Simulation summary

formula, symmetry, system, functional, result
tetragonal Rb4HfTe4, #121, -, PET-MAD-S 1.6 (machine-learned potential), lowest optical phonon frequency at Γ (imaginary shown as negative) 35.64 cm⁻¹
tetragonal ScCuMnGe2, #119, on the lattice of YCuMnGe2, PET-OMat-S (machine-learned potential), lowest optical phonon frequency at Γ (imaginary shown as negative) 72.42 cm⁻¹
orthorhombic NiAl2, #71, -, PBEsol, lowest optical phonon frequency at Γ (imaginary shown as negative) 204.3 cm⁻¹
monoclinic ordered Mg0.25Cd0.75Te0.75S0.25, #8, -, r2SCAN, lowest optical phonon frequency at Γ (imaginary shown as negative) 41.79 cm⁻¹; mean electronic dielectric constant ε∞ 6.364; polarization-averaged long-wavelength refractive index 2.523
tetragonal Fe4Pt5, #139, -, PBEsol, lowest optical phonon frequency at Γ (imaginary shown as negative) 73.83 cm⁻¹
tetragonal ordered Ge0.25Si0.75, #122, -3% uniaxial strain along [100], MACE-MPA-0 (machine-learned potential), lowest optical phonon frequency at Γ (imaginary shown as negative) 123.4 cm⁻¹
SrBeSbH, P3m1, +3% uniaxial strain along [0001], PBEsol, lowest optical phonon frequency at Γ (imaginary shown as negative) 118.8 cm⁻¹
orthorhombic LiInSSe, #24, "+3% uniaxial strain along [100], other dimensions held", PBEsol, lowest optical phonon frequency at Γ (imaginary shown as negative) 72.88 cm⁻¹; mean electronic dielectric constant ε∞ 5.568; polarization-averaged long-wavelength refractive index 2.360